Calculated properties

MgTl2SiTeSe3 in Cm / TASK / hole mass (harmonic mean over directions) 0.673 m_e
trigonal YLuAl2O6 in P-3m1, uniaxial [1-100] strain of +2%, laterally clamped / revTPSS / hole mass (harmonic mean over directions) 1.186 m_e / energy relative to the unstrained cell -1.313 meV/atom / uniaxial stress, positive in tension 5.356 GPa
tetragonal Zn2GeTe4 in I-42m / DFT (PBEsol) / hole mass (harmonic mean over directions) 0.214 m_e / shear modulus (Hill average) 18.37 GPa / Young's modulus (Hill average) 46.15 GPa / elastic constant C11 47.20 GPa / elastic constant C12 16.44 GPa
tetragonal Cs2AuH5 in I4mm, -1% (001) biaxial strain / TASK / hole mass (harmonic mean over directions) 1.941 m_e
LiCu2VS3Se in Cm / HSEsol (remark: doubtful) / hole mass (harmonic mean over directions) 0.705 m_e
orthorhombic SrAl2Te4 in Cccm / DFT (LDA) (remark: doubtful) / hole mass (harmonic mean over directions) 0.512 m_e
triclinic Pt2Se2ClF3 in P1 / r2SCAN+rVV10 / hole mass (harmonic mean over directions) 2.095 m_e / shear modulus (Hill average) 13.33 GPa / Young's modulus (Hill average) 34.30 GPa / Poisson's ratio (Hill average) 0.287
Ca4N2HI in R-3m / optB88-vdW / hole mass (harmonic mean over directions) 0.639 m_e
orthorhombic NiSiS in Pca2_1 / DFT (r2SCAN) / hole mass (harmonic mean over directions) 0.411 m_e
monoclinic Hg3Zn4Te7 in Cm / DFT (r2SCAN) / hole mass (harmonic mean over directions) 0.135 m_e / shear modulus (Hill average) 19.51 GPa / Young's modulus (Hill average) 51.18 GPa / Poisson's ratio (Hill average) 0.312 / longitudinal speed of sound in a polycrystal 3.273 km/s
orthorhombic InAl2Ga2As5 in Imm2 / DFT (r2SCAN) / hole mass (harmonic mean over directions) 0.192 m_e / highest zone-centre vibration of the computed cell 358.1 cm⁻¹
orthorhombic MgLaLuO4 in Aem2, at 6 GPa / DFT (r2SCAN) (remark: doubtful) / hole mass (harmonic mean over directions) 1.807 m_e
tetragonal CuZn2AlTe4 in I-42m / PBEsol+U / hole mass (harmonic mean over directions) 0.293 m_e
trigonal LaMnSbO6 in P312, at 9 GPa / DFT (PBEsol) (remark: doubtful) / hole mass (harmonic mean over directions) 3.294 m_e
trigonal InAlPAs in P3m1, -3% [1-100] uniaxial strain / DFT (r2SCAN) / hole mass (harmonic mean over directions) 0.235 m_e / energy relative to the unstrained cell 7.010 meV/atom / uniaxial stress, positive in tension -3.045 GPa
ZnAt2 in P-3m1 / r2SCAN+rVV10 / hole mass (harmonic mean over directions) 0.460 m_e
dimorphite (tetraarsenic trisulfide), +0.5% (001) biaxial strain / rev-vdW-DF2 / hole mass (harmonic mean over directions) 1.230 m_e / energy relative to the unstrained cell 0.046 meV/atom / mean in-plane stress, positive in tension 0.078 GPa
CoRh3As4P4 in P1 / DFT (r2SCAN) / hole mass (harmonic mean over directions) 0.261 m_e
tetragonal Ba3Al2O6 in I4/mmm / AM05 / hole mass (harmonic mean over directions) 1.089 m_e
cubic Na3AgF3Br in Pm-3m / DFT (PBEsol) (remark: doubtful) / hole mass (harmonic mean over directions) 1.472 m_e
CH7F5N6O2S in P-1, at 2 GPa / DFT (LDA) (remark: doubtful) / hole mass (harmonic mean over directions) 8.332 m_e
triclinic Ca2Mg2TaNbN6 in P1, 2:2 superlattice / MS-B86bl / hole mass (harmonic mean over directions) 0.583 m_e
monoclinic Al3B5N5P3 in Cm, atomically thin sheet, 2-layer / HSEsol / hole mass (harmonic mean over directions) 0.307 m_e
tetragonal CsKCa2Sb2 in P4mm / DFT (r2SCAN) (remark: doubtful) / hole mass (harmonic mean over directions) 1.115 m_e
trigonal YLuIn2O6 in P-3m1 / DFT (LDA) (remark: doubtful) / hole mass (harmonic mean over directions) 1.246 m_e
MgZn5S2Se2Te2 in P1 / DFT (r2SCAN) (remark: doubtful) / hole mass (harmonic mean over directions) 0.345 m_e
Rn in Fm-3m / MN15-L (remark: doubtful) / hole mass (harmonic mean over directions) 1.431 m_e
rhombohedral Pb4CdSe2Te3 in R3m / rev-vdW-DF2 / hole mass (harmonic mean over directions) 0.245 m_e
monoclinic AgNCS in P2_1/m / rev-vdW-DF2 (remark: doubtful) / hole mass (harmonic mean over directions) 0.690 m_e
rhombohedral TiSnPtS6 in R3, +1% (0001) biaxial strain / r2SCAN+D3(BJ) / hole mass (harmonic mean over directions) 0.936 m_e / energy relative to the unstrained cell 1.807 meV/atom / mean in-plane stress, positive in tension 1.478 GPa
LiFeBr2I2 in C2 / r2SCAN+rVV10 (remark: doubtful) / hole mass (harmonic mean over directions) 2.953 m_e
α-lead(II) oxide, +2% [100] uniaxial strain / rVV10 / hole mass (harmonic mean over directions) 1.970 m_e / energy relative to the unstrained cell 0.085 meV/atom / uniaxial stress, positive in tension 0.075 GPa